Simulation summary

Within DFT (PBEsol), GaAlNSb in R3m is found to have a ρ_calc of 5.583 g/cm3, an average nearest-neighbor distance of 2.277 angstrom, a unit cell dimension a of 3.131 angstrom, a length of lattice vector c of 48.87 angstrom and an average distance from the N site to its 4 nearest neighbors of 1.922 angstrom. Within r2SCAN meta-GGA, TiNF in I4_1md is found to have a ρ_calc of 3.62 g/cm3 and a cohesive energy of 5.80 eV per atom. KPtIn2 in Cmcm was studied in r2SCAN meta-GGA, where its ρ_calc equals 7.25 g/cm3, its ΔE vs. competing phases equals 1 meV atom⁻¹, its cohesive energy equals 3.29 eV per atom and its D(EF) equals 0.43 per eV per atom. Within DFT (PBE), Sc4Rh7Si6 in Im-3m is found to have a ρ_calc of 6.83 g/cm3, a ΔE vs. competing phases of -24 meV atom⁻¹, a cohesive energy of 5.99 eV per atom and a D(EF) of 0.51 per eV per atom. antifluorite Li2Te in Fm-3m was studied in r²SCAN+rVV10, where its ρ_calc equals 3.45 g/cm3, its ΔE vs. competing phases equals -243 meV atom⁻¹ and its cohesive energy equals 3.09 eV per atom. Measurements on it find a density of 3.39 g/cm³ (fluorite, X-ray) and a cohesive energy of 2.97 eV per atom (heats of formation). Within DFT (PBE), U3N2Te2 in I4/mmm is found to have a ρ_calc of 11.08 g/cm3, a ΔE vs. competing phases of 45 meV atom⁻¹, a cohesive energy of 5.94 eV per atom and a D(EF) of 1.87 per eV per atom. Within r²SCAN+rVV10, Pb2PdI6 in P2_1/c is found to have a ρ_calc of 6.60 g/cm3 and a cohesive energy of 2.70 eV per atom. Within r²SCAN+U, NaFeO3 in R-3 is found to have a ρ_calc of 3.81 g/cm3. Within DFT (PBE), Sc3Bi in Pm-3m is found to have a ρ_calc of 5.95 g/cm3, a ΔE vs. competing phases of 99 meV atom⁻¹, a cohesive energy of 4.04 eV per atom and a D(EF) of 1.19 per eV per atom. TaWB2 in Amm2 was studied in DFT (PBE), where its ρ_calc equals 14.72 g/cm3, its ΔE vs. competing phases equals -13 meV atom⁻¹, its cohesive energy equals 7.86 eV per atom and its D(EF) equals 0.36 per eV per atom. NbNS4 in P-1 was studied in vdW-DF-cx, where its ρ_calc equals 2.88 g/cm3. Na2RhTeO6 in R3 was studied in r2SCAN meta-GGA, where its ρ_calc equals 4.94 g/cm3, its ΔE vs. competing phases equals 7 meV atom⁻¹ and its cohesive energy equals 4.06 eV per atom.